Simulation summary

Crystal, Symmetry, Method, Result
ordered Mg0.25Zn0.75Se, "I-42m, #121", ensemble Monte Carlo (on r2SCAN's valleys corrected by HSE06), percentage fall in electron velocity from its maximum on doubling the field 31 %; maximum electron drift velocity 1.80 10⁷ cm/s; field E at which electron vd reaches 90% of v_max 32 kV/cm; Monte Carlo electron mobility along the field 640 cm2/V·s; electric field at peak electron drift velocity 41 kV/cm; average carrier energy for electrons under a 20 kV/cm applied field 0.064 eV
In4Mg2Se3S5, "P3m1, #156", ensemble Monte Carlo (on r2SCAN's valleys corrected by HSE06), percentage fall in electron velocity from its maximum on doubling the field 28 %; maximum electron drift velocity 1.69 10⁷ cm/s; field E at which electron vd reaches 90% of v_max 54 kV/cm; Monte Carlo electron mobility along the field 370 cm2/V·s; electric field at peak electron drift velocity 73 kV/cm; average carrier energy for electrons under a 100 kV/cm applied field 0.601 eV